Calculations on CoGe2 (Cmce, orthorhombic) (+1.5% biaxial strain in the (100) plane) with DFT-r2SCAN yield a density of states N(E) averaged over approximately EF ± 0.4 eV of 0.414 states/eV per atom, an E(ε) − E(0) of 5.482 meV/atom and an average in-plane stress (tensile positive) of 3.944 GPa.

With DFT-r2SCAN, we obtain for Zn2PdMgTi8 (I4/mmm, tetragonal) a density of states N(E) averaged over approximately EF ± 0.4 eV of 0.802 states/eV per atom.

With DFT-PBEsol, we obtain for a Pb_Sn center (site 2 of 3) in Sn4Ir3RhCa2 (C222, orthorhombic) (1 in 12) a density of states N(E) averaged over approximately EF ± 0.4 eV of 0.495 states/eV per atom.

With DFT-r2SCAN, we obtain for AuAg5La2Ca (Amm2, orthorhombic) a density of states N(E) averaged over approximately EF ± 0.4 eV of 0.631 states/eV per atom and a mixing energy relative to CaLa2Ag6 and CaLa2Au6 in the P6/mmm structure of -14.61 meV/atom.

Calculations on In2AuTi (P4/mmm, tetragonal) with HSEsol yield a density of states N(E) averaged over approximately EF ± 0.4 eV of 0.436 states/eV per atom.

Calculations on a Sc_Hf center in Cu4IrHf (F-43m, cubic) (1 in 4) with r2SCAN+SOC yield a density of states N(E) averaged over approximately EF ± 0.4 eV of 0.622 states/eV per atom.

With HISS+SOC, we obtain for ZrCo2Ge2 (Fmmm, orthorhombic) a density of states N(E) averaged over approximately EF ± 0.4 eV of 0.304 states/eV per atom.

Calculations on a neutral V_Co center (site 2 of 3) in Co7RuSi8 (R3, rhombohedral) (32-atom cell) with DFT-r2SCAN yield a density of states N(E) averaged over approximately EF ± 0.4 eV of 0.443 states/eV per atom.

With DFT-r2SCAN, we obtain for Al4RhTi7C4 (P-3m1, trigonal) (middle pair) a density of states N(E) averaged over approximately EF ± 0.4 eV of 0.439 states/eV per atom and a defect pairing energy (negative when pairing is favourable) of -0.453 eV.

Calculations on Ca3MgRh4N4 (I4/mmm) with DFT-r2SCAN yield a density of states N(E) averaged over approximately EF ± 0.4 eV of 0.457 states/eV per atom, a highest Γ-point phonon frequency of the simulation cell of 807.0 cm⁻¹ and a mixing energy relative to CaRhN and MgRhN in the P4/mmm structure of 44.20 meV/atom.

Calculations on Zr2Ta2Pt4SiGe3 (Pm) (1 + 1 superlattice) with DFT (LDA) yield a density of states N(E) averaged over approximately EF ± 0.4 eV of 0.483 states/eV per atom.

With BEEF-vdW, we obtain for a C_P center in Bi2Ba5P (P-1, triclinic) (1 in 4) a density of states N(E) averaged over approximately EF ± 0.4 eV of 0.582 states/eV per atom.